According to r2SCAN, Ba2Sr3Ca4 (C2/m) (remark: metallic, and in good metals electrons carry most of the heat) has a Pugh ratio (K/G) of 2.36, a longitudinal wave velocity of 2.83 km/s, a vt of 1.47 km/s, a mean sound velocity vm of 1.65 km/s, a ΘD of 131 K and a minimal lattice thermal conductivity (k_min) of 0.23 W/(m K).
At the r2SCAN+SOC level, AuAlSeS (No. 8) (remark: doubtful) shows a harmonic mean of the directional hole effective masses of 0.601 m_0.
According to r2SCAN, TiMnRu2 (No. 123) (remark: metallic, and in good metals electrons carry most of the heat) has a Pugh ratio (K/G) of 1.88, a longitudinal wave velocity of 6.39 km/s, a vt of 3.57 km/s, a mean sound velocity vm of 3.97 km/s, a ΘD of 492 K and a minimal lattice thermal conductivity (k_min) of 1.3 W/(m K).
At the r2SCAN level, a Rh3Ga7(111) slab (No. 229) shows a surface formation energy of 0.95 J m-2.
At the r2SCAN with spin–orbit coupling level, p-type conduction in YPSe2S2 (No. 2) shows a maximum power factor divided by relaxation time at 300 K of 9.6 ×10¹⁰ W/(m K² s), a maximum power factor divided by relaxation time at 600 K of 19 ×10¹⁰ W/(m K² s) and a maximum power factor divided by relaxation time at 900 K of 24 ×10¹⁰ W/(m K² s).
At the r2SCAN+rVV10 level, MgGa2Te4 (No. 121) (at 600 kelvin) shows a lattice thermal conductivity κL in the a direction of 3.8 W/(m K), a κL along b of 3.8 W/(m K) and a lattice thermal conductivity κl in the c direction of 1.6 W/(m K).
At the HSE06 level, a F_S center in AgAlSeS (No. 9) shows a (1-/1+) CTL above the VBM of 2.01 eV and a (1-/1+) CTL below the CBM of 0.67 eV.
According to r2SCAN+rVV10, PdN2F2 (No. 12) has a m*h,a of 1.8 m_0 and a hole eff. mass (b direction) of 3.3 m_0.